Crystal; Space group; Theory; Result
Fe4Pd4Ni; #139; DFT (PBEsol); "unit cell volume 232.7 Å³; number of atoms in the cell 18"
SrZnGa2S5; #8; DFT (r2SCAN); "cell volume V 3348 Å³; number of formula units Z 16"
LaLi5F8; #119; DFT (r2SCAN); "cell volume (28 atoms) 307.8 Å³; volume per atom 10.99 Å³"
LaPdGeC; #129; r2SCAN+D3(BJ)-ATM; "cell volume V 146.0 Å³; number of formula units Z 2"
TaVCo2Si2; #26; DFT (r2SCAN); cell volume (Z = 2) 149.0 Å³
SrPdZnGe2; #119; MACE-MPA-0 (machine-learned potential); "volume of the unit cell 202.3 Å³; number of formula units Z 2"
TiTaRuAl; #47; DFT (PBEsol); "unit-cell volume 60.57 Å³; number of formula units Z 1"
Ti3Ni3PdAs4; Pm; DFT (r2SCAN); "volume of the conventional unit cell 165.0 Å³; number of formula units Z 1"
MnFeHfSn2; #119; PET-OMat-S (machine-learned potential); "unit cell volume 190.8 Å³; number of atoms in the cell 10"
NaLaHf2O6; #38; SevenNet-0 (machine-learned potential); unit cell volume (20 atoms) 278.8 Å³
huntite-type YGa3(BO3)4; -; r2SCANh; unit cell volume (hexagonal axes, 60 atoms) 570.6 Å³
H2CuSO5; P-1; SevenNet-l3i5+D3(BJ) (machine-learned potential); "unit cell volume 176.9 Å³; number of atoms in the cell 18"
Sn3BiAs4; #65; r2SCAN+rVV10; unit cell volume (Z = 2) 387.7 Å³
CrB-type YSi; #63; DFT (r2SCAN); "conventional cell volume 173.8 Å³; number of atoms in the cell 8"
LuTiGe; #129; DFT (PBEsol); "unit cell volume (6 atoms) 115.7 Å³; volume per atom 19.28 Å³"
B1 HfN; -; RPBE; "unit cell volume 94.83 Å³; number of formula units Z 4"